formula & symmetry & theory & result \\
\hline
orthorhombic Mg-Ag-Cd compound MgAgCd₂ & Pmmn & DFT (r2SCAN) & worst-axis ρ0λ 12.6 ×10⁻¹⁶ Ω m² \\
ScFeAl & Imma & DFT (r2SCAN) & worst-axis ρ0λ 19.0 ×10⁻¹⁶ Ω m²; spin polarization of the current 51 % \\
monoclinic Y₄Fe₃C₅ (yttrium iron carbide) & C2/m & DFT (r2SCAN) & worst-axis ρ0λ 112 ×10⁻¹⁶ Ω m² \\
rhombohedral MgCoSb (magnesium cobalt antimonide) & R3̄m & DFT (r2SCAN) & worst-axis ρ0λ 23.8 ×10⁻¹⁶ Ω m² \\
tetragonal Zr₄InSi (zirconium indium silicide) & P4/mcc & DFT (r2SCAN) & worst-axis ρ0λ 18.9 ×10⁻¹⁶ Ω m² \\
YNi2Ga3 & P6/mmm & DFT (r2SCAN) & worst-axis ρ0λ 12.5 ×10⁻¹⁶ Ω m² \\
orthorhombic Ba-Zn-Ga compound Ba₂Zn₃Ga₅ & Ibam & DFT (r2SCAN) & worst-axis ρ0λ 22.7 ×10⁻¹⁶ Ω m² \\
hexagonal Y-Rh-In compound Y₈RhIn₃ & P6₃mc & DFT (r2SCAN) & worst-axis ρ0λ 883 ×10⁻¹⁶ Ω m² \\